Simulation summary

| compound | space group | theory | result |
|---|---|---|---|
| CuGeTb | P63mc | r²SCAN | E above hull 0.0 meV per atom; density of states at the Fermi level 0.22 per eV per atom; γ_band 1.53 mJ/(mol K²); volumetric mass density 8.56 g/cm^3 |
| Au3Pt5 | Cmmm | r²SCAN | E above hull 67 meV per atom; cohesive energy of the solid 4.77 eV/atom; density of states at the Fermi level 0.88 per eV per atom; γ_band 16.64 mJ/(mol K²); volumetric mass density 20.24 g/cm^3; E_form (SOC) 0.057 eV/atom |
| Ca2Pt2Y | P4/mbm | r²SCAN | E above hull 96 meV per atom; cohesive energy of the solid 4.86 eV/atom; density of states at the Fermi level 0.71 per eV per atom; γ_band 8.40 mJ/(mol K²); volumetric mass density 7.65 g/cm^3; E_form (SOC) -0.898 eV/atom |
| FeNi3Al | C2/m | r²SCAN | E above hull 112 meV per atom; cohesive energy of the solid 4.68 eV/atom; density of states at the Fermi level 0.78 per eV per atom; γ_band 9.15 mJ/(mol K²); volumetric mass density 7.63 g/cm^3 |
| Rh6Zn5Ge | Cmmm | r²SCAN | E above hull 0.0 meV per atom; cohesive energy of the solid 4.19 eV/atom; density of states at the Fermi level 0.33 per eV per atom; γ_band 9.4 mJ/(mol K²); volumetric mass density 10.57 g/cm^3 |
| GaLa | P212121 | r²SCAN | E above hull 43 meV per atom; cohesive energy of the solid 4.03 eV/atom; density of states at the Fermi level 0.62 per eV per atom; γ_band 2.90 mJ/(mol K²); volumetric mass density 6.49 g/cm^3 |
| Al2Cu2PtRhTi2 | P-4m2 | r²SCAN | E above hull 17 meV per atom; cohesive energy of the solid 5.15 eV/atom; density of states at the Fermi level 0.68 per eV per atom; γ_band 12.88 mJ/(mol K²); volumetric mass density 8.49 g/cm^3; E_form (SOC) -0.719 eV/atom |
| Ca2S6Sc3 | C2/m | r²SCAN | E above hull 10 meV per atom; cohesive energy of the solid 5.38 eV/atom; density of states at the Fermi level 0.30 per eV per atom; γ_band 7.7 mJ/(mol K²); volumetric mass density 2.87 g/cm^3 |
| La5N6Ta | C2/m | r²SCAN | E above hull 40 meV per atom; cohesive energy of the solid 6.18 eV/atom; density of states at the Fermi level 0.25 per eV per atom; γ_band 7.0 mJ/(mol K²); volumetric mass density 8.05 g/cm^3; E_form (SOC) -1.484 eV/atom |
| Mg8Y3 | R-3m | r²SCAN | E above hull 23 meV per atom; cohesive energy of the solid 2.44 eV/atom; density of states at the Fermi level 0.50 per eV per atom; γ_band 12.9 mJ/(mol K²); volumetric mass density 2.79 g/cm^3 |
| Co4Ga5Ni | P4/mmm | r²SCAN | E above hull 16 meV per atom; cohesive energy of the solid 4.00 eV/atom; density of states at the Fermi level 0.34 per eV per atom; γ_band 7.9 mJ/(mol K²); volumetric mass density 9.09 g/cm^3 |
| B4Hf3 | Immm | r²SCAN | E above hull 9 meV per atom; cohesive energy of the solid 7.17 eV/atom; density of states at the Fermi level 0.24 per eV per atom; γ_band 3.99 mJ/(mol K²); volumetric mass density 11.84 g/cm^3; E_form (SOC) -0.910 eV/atom |
| TmPd2Si | Pnma | r²SCAN | E above hull 0.0 meV per atom; density of states at the Fermi level 0.31 per eV per atom; γ_band 2.88 mJ/(mol K²); volumetric mass density 9.99 g/cm^3 |
| AuBa2Pd3Sb4 | P-4m2 | r²SCAN+rVV10 | E above hull 10 meV per atom; cohesive energy of the solid 4.11 eV/atom; density of states at the Fermi level 0.47 per eV per atom; γ_band 11.0 mJ/(mol K²); volumetric mass density 8.63 g/cm^3; E_form (SOC) -0.829 eV/atom |
| AsGe2Rh3Sc3 | P-62m | r²SCAN | E above hull 64 meV per atom; cohesive energy of the solid 5.41 eV/atom; density of states at the Fermi level 0.39 per eV per atom; γ_band 8.28 mJ/(mol K²); volumetric mass density 7.46 g/cm^3 |
| RhZn2Zr3 | P4/mmm | r²SCAN | E above hull 29 meV per atom; cohesive energy of the solid 4.72 eV/atom; density of states at the Fermi level 0.46 per eV per atom; γ_band 6.48 mJ/(mol K²); volumetric mass density 7.76 g/cm^3 |
| Ba3Sr2 | R-3m | r²SCAN | E above hull 13 meV per atom; cohesive energy of the solid 1.94 eV/atom; density of states at the Fermi level 1.13 per eV per atom; γ_band 13.25 mJ/(mol K²); volumetric mass density 3.03 g/cm^3 |